DFT results

At the r2SCAN+rVV10 level, monoclinic Y8Ge3I8 (P2/m, monoclinic) shows a volume of the unit cell of 634.4 Å³ and a number of atoms in the cell of 19.
According to DFT (PBEsol), monoclinic Ag4InBi3Sb4 (Pm, monoclinic) has a unit-cell volume (12 atoms) of 289.4 Å³.